C0.38Si0.38H0.24 glass (2.109 g/cc)
functional: r2SCAN+rVV10
remark: a learned potential made the glass
pressure: -5.9 GPa

Si0.53H0.26N0.11C0.1 glass (2.254 g/cc)
functional: r2SCAN+rVV10
remark: a learned potential made the glass; the alloy has partly unmixed
pressure: 1.3 GPa